{"formula": "tetragonal Ru₃GaGe₂", "sg": "P4/mmm", "xc": "r2SCAN meta-GGA", "energy above the convex hull [meV/atom]": 8, "atomization energy per atom [eV atom⁻¹]": 5.20, "DOS at EF [per eV per atom]": 0.26, "unenhanced Sommerfeld coefficient γ [mJ/(mol K²)]": 3.66, "volumetric mass density [g/cm³]": 10.59}
{"formula": "L12 TiAl3", "sg": "Pm-3m", "xc": "PBEsol+DMFT", "Sommerfeld coefficient γ [mJ/(mol K²)]": 6.080}
{"formula": "tetragonal ZrPd₈", "sg": "I4/mmm", "xc": "PBEsol+DMFT", "Sommerfeld coefficient γ [mJ/(mol K²)]": 13.995}
{"formula": "Tl3Cr2PaSe6", "sg": "C2/m", "xc": "r2SCAN+rVV10", "energy above the convex hull [meV/atom]": 21, "atomization energy per atom [eV atom⁻¹]": 4.02, "DOS at EF [per eV per atom]": 0.48, "unenhanced Sommerfeld coefficient γ [mJ/(mol K²)]": 13.6, "volumetric mass density [g/cm³]": 7.75, "DFT+SOC formation energy [eV atom⁻¹]": -0.858}